First-principles data

orthorhombic ScGe3 (space group Cmcm, No. 63) (face: (0 1 0)) was studied in r2SCAN, where its area-averaged γ of the equilibrium crystal shape (ECS) equals 0.99 J/m2, its Wulff area ratio A_{hkl}/A_total for the dominant form equals 30 %, its flatness of the crystal's equilibrium form equals 1.04, its elongation of the Wulff shape equals 1.07, its Wulff shape sphericity Ψ equals 0.96 and its energy of formation of a 5 nm nanocrystal equals -0.241 eV per atom.

Within r2SCAN, trigonal NaRuO3 (space group P-31c, No. 163) is found to have an area-averaged γ of the equilibrium crystal shape (ECS) of 0.56 J/m2, a Wulff area ratio A_{hkl}/A_total for the dominant form of 49 %, a flatness of the crystal's equilibrium form of 2.29, an elongation of the Wulff shape of 1, a Wulff shape sphericity Ψ of 0.82 and an energy of formation of a 5 nm nanocrystal of -1.340 eV per atom.

Within r2SCAN+rVV10, SbP4 (space group P2/m) is found to have an area-averaged γ of the equilibrium crystal shape (ECS) of 0.39 J/m2, a Wulff area ratio A_{hkl}/A_total for the dominant form of 23 %, a flatness of the crystal's equilibrium form of 1.87, an elongation of the Wulff shape of 1.53, a Wulff shape sphericity Ψ of 0.81 and an energy of formation of a 5 nm nanocrystal of 0.138 eV per atom.

LaY3N4 (space group P4/nmm) was studied in r2SCAN, where its area-averaged γ of the equilibrium crystal shape (ECS) equals 0.54 J/m2, its Wulff area ratio A_{hkl}/A_total for the dominant form equals 57 %, its flatness of the crystal's equilibrium form equals 2.68, its elongation of the Wulff shape equals 1, its Wulff shape sphericity Ψ equals 0.72 and its energy of formation of a 5 nm nanocrystal equals -1.724 eV per atom.

In2BiAs (space group P-4m2) was studied in r2SCAN+rVV10, where its area-averaged γ of the equilibrium crystal shape (ECS) equals 0.496 J/m2, its Wulff area ratio A_{hkl}/A_total for the dominant form equals 63 %, its flatness of the crystal's equilibrium form equals 1, its elongation of the Wulff shape equals 1.01, its Wulff shape sphericity Ψ equals 0.93 and its energy of formation of a 5 nm nanocrystal equals -0.024 eV per atom.

TlCuF3 (space group I4/mcm) was studied in r2SCAN, where its area-averaged γ of the equilibrium crystal shape (ECS) equals 0.40 J/m2, its Wulff area ratio A_{hkl}/A_total for the dominant form equals 39 %, its flatness of the crystal's equilibrium form equals 1, its elongation of the Wulff shape equals 1.38, its Wulff shape sphericity Ψ equals 0.93 and its energy of formation of a 5 nm nanocrystal equals -1.864 eV per atom.